First-principles data

formula; space group; system; method; remark; substitution energy [eV]
strontium calcium nickel boride Sr2CaNi7B2; #12; Cu at the Ni position (Cu_Ni) (6-fold site), 1-in-21 replacement; PBEsol; -; 0.1
ordered Mg0.375Zn0.625S; #156; N at the S position (N_S) (site 5 of 8), 1-in-24 replacement; LDA; doubtful: it includes the strain energy of another functional's geometry; 2.6
wurtz-kesterite Li2CoSnS4; -; Fe at the Co position (Fe_Co), 1-in-4 replacement; vdW-DF2; doubtful: it includes the strain energy of another functional's geometry; -0.1
Ba2Pd4SbBi3; C222; Si substituting for Bi (4-fold site), 1 in 9; r2SCAN; -; -0.1
2H-WTe2; P63/mmc; Ca substituting for W, 1 in 8; SevenNet-0 (machine-learned potential); doubtful: it includes the strain energy of another functional's geometry; -1.6
LaCo2BP; #107; Y at the La position (Y_La), 1-in-5 replacement; HSE06; doubtful: it includes the strain energy of another functional's geometry; 0.0
NiCuAl2; Fm-3m; Li substituting for Cu, 1 in 8; r2SCAN; -; 0.1
L21 NbRu2Al; -; Ga at the Al position (Ga_Al), 1-in-8 replacement; rVV10; doubtful: it includes the strain energy of another functional's geometry; 0.7
Ga2SbBi; #115; P at the Bi position (P_Bi), 1-in-8 replacement; HSE06; doubtful: it includes the strain energy of another functional's geometry; -0.5
Fe7Co; I4/mmm; Ni substituting for Fe (site 1 of 3), 1 in 28; SevenNet-l3i5 (machine-learned potential); -; 0.3
Nb-Ir-Ga-Bi compound Nb2Ir2GaBi; #43; Pd at the Ir position (Pd_Ir), 1-in-8 replacement; r2SCAN; -; 1.4
LiLa2RuO6; C2/m; Re substituting for Ru, 1 in 4; AM05; "not the ground state; doubtful: it includes the strain energy of another functional's geometry"; -2.1
cadmium mercury zinc sulfide CdHgZnS3; #4; In at the Hg position (In_Hg), 1-in-6 replacement; SG4; doubtful: it includes the strain energy of another functional's geometry; 0.0
Y2CoNiB2N2; #115; Cd at the Co position (Cd_Co), 1-in-4 replacement; LDA; doubtful: it includes the strain energy of another functional's geometry; 2.8
Mo2V2S7Se; #1; P at the S position (P_S) (site 1 of 7), 1-in-14 replacement; r2SCAN+D3(BJ); -; 1.8
Ti-Pd-Zn compound Ti2PdZn; #216; Mn at the Ti position (Mn_Ti) (next to 4 Pd and 4 Ti), 1-in-16 replacement; r2SCAN; -; 0.2
niobium tungsten vanadium oxide NbWV2O8; #8; F at the O position (F_O) (site 4 of 8), 1-in-24 replacement; r2SCAN; -; 0.1
cesium sodium fluoride CsNa2F3; #71; Br at the F position (Br_F) (6-fold site), 1-in-15 replacement; LDA; doubtful: it includes the strain energy of another functional's geometry; 2.6
Ba4CaAl5Sn; P-6m2; Bi substituting for Sn, 1 in 4; r2SCAN; doubtful; -0.7
L12 NbRu3; -; Cd at the Ru position (Cd_Ru), 1-in-24 replacement; HSE06; doubtful; 0.7
perovskite cadmium metastannate; -; Au at the Cd position (Au_Cd), 1-in-8 replacement; HSE06; -; 4.0
ZrSi2O6; C2/c; As substituting for O (site 3 of 3), 1 in 24; r2SCAN; -; 7.1
antiperovskite Y3SnC; -; In at the Sn position (In_Sn), 1-in-8 replacement; optPBE-vdW; -; 0.4
Y3NiAl3; P-1; Au substituting for Ni, 1 in 4; LDA; doubtful: it includes the strain energy of another functional's geometry; -0.5
hexagonal yttrium indium oxide; #185; Ti at the In position (Ti_In), 1-in-6 replacement; LDA; doubtful: it includes the strain energy of another functional's geometry; -3.7
Al5NAs3Sb; #1; Bi at the Sb position (Bi_Sb), 1-in-4 replacement; AM05; doubtful: it includes the strain energy of another functional's geometry; 0.6
Ru-Ni-Ag-Al compound Ru2NiAgAl6; #5; Si at the Al position (Si_Al) (site 4 of 6), 1-in-18 replacement; BEEF-vdW; doubtful: it includes the strain energy of another functional's geometry; 1.0
indium gallium aluminum arsenide In4GaAlAs6; #21; Cd at the In position (Cd_In) (site 1 of 2), 1-in-8 replacement; LDA; doubtful: it includes the strain energy of another functional's geometry; 0.9
Hf2PtSe3Te3; -; S at the Se position (S_Se) (site 2 of 3) in a sheet, 1-in-9 replacement; optB86b-vdW; doubtful: it includes the strain energy of another functional's geometry; -0.5
Cd2Zn4S3Se3; #25; Te at the Se position (Te_Se) (site 2 of 3), 1-in-6 replacement; r2SCAN+D3(BJ); -; 0.7
LiNbO3-type magnesium titanate; -; Zr at the Ti position (Zr_Ti), 1-in-8 replacement; r2SCAN; -; -0.7
K2Ti2O5; C2/m; S substituting for O (next to 1 Ti), 1 in 20; HSE06; -; 2.4